| formula | space group | method | result |
|---|---|---|---|
| La3Ni2In3 | P-62m, No. 189 | r2SCAN | La-site Vzz -1.73 ×10²¹ V/m²; ηQ(La) 0.28; abs(CQ) for La 8.62 MHz; max. NQR freq. (La) 1.83 MHz; Ni-site Vzz 6.65 ×10²¹ V/m²; ηQ(Ni) 0.00 |
| C24H20Cd2Cl2N12O2 | P-1, No. 2 | r2SCAN+rVV10 | Cl-site Vzz 8.29 ×10²¹ V/m²; ηQ(Cl) 0.18; abs(CQ) for Cl 16.4 MHz; max. NQR freq. (Cl) 8.23 MHz |
| CuTe2 | Pnnm | r2SCAN+rVV10 | Cu-site Vzz -0.89 ×10²¹ V/m²; ηQ(Cu) 0.27; abs(CQ) for Cu 4.74 MHz; max. NQR freq. (Cu) 2.40 MHz; Te-site Vzz 45.5 ×10²¹ V/m²; ηQ(Te) 0.25 |
| GdInCl6 | C2, No. 5 | r2SCAN+rVV10 | Gd-site Vzz 5.60 ×10²¹ V/m²; ηQ(Gd) 0.29; abs(CQ) for Gd 172 MHz; max. NQR freq. (Gd) 87.2 MHz; In-site Vzz -0.77 ×10²¹ V/m²; ηQ(In) 0.43 |